Computed values

tetragonal TiNbMnRu in P4mm by r²SCAN -> absorptive part ε_2 of the interband dielectric function averaged from 800 to 2500 nm 25
CaZr4Zn5 in P4/mmm by r²SCAN -> absorptive part ε_2 of the interband dielectric function averaged from 800 to 2500 nm 33
trigonal Ni₂GaAl₂ in P3̄m1 by r²SCAN -> absorptive part ε_2 of the interband dielectric function averaged from 800 to 2500 nm 15
PdCuZn in P21/m by r²SCAN -> absorptive part ε_2 of the interband dielectric function averaged from 800 to 2500 nm 14
tetragonal ScTiGe in I4/mmm by r²SCAN -> absorptive part ε_2 of the interband dielectric function averaged from 800 to 2500 nm 21
monoclinic Mg₃AuBi in P2₁/m by r²SCAN -> absorptive part ε_2 of the interband dielectric function averaged from 800 to 2500 nm 28
tetragonal Ti₅Ni₃ in I4/mcm by r²SCAN -> absorptive part ε_2 of the interband dielectric function averaged from 800 to 2500 nm 54
PtCu2Zn in P4/mmm by r²SCAN -> absorptive part ε_2 of the interband dielectric function averaged from 800 to 2500 nm 27
rhombohedral Tl₃InSn₃S₈ in R3̄m by r2SCAN+rVV10 -> absorptive part ε_2 of the interband dielectric function averaged from 800 to 2500 nm 2.5